Calculated properties

BaGe3O4 (space group No. 190) / PBEsol / lowest zone-center optical phonon frequency (negative if imaginary) 64.67 cm-1 / average ε∞ 5.442 / long-wavelength index of refraction (isotropic average) 2.333 / refractive index difference ne − no 0.015